First-principles data

Within DFT (r2SCAN), Y4Co7Si6 in Im-3m is found to have a bulk modulus of 122 GPa. TiTaAu in P4/nmm was studied in DFT (r2SCAN), where its bulk modulus equals 169 GPa.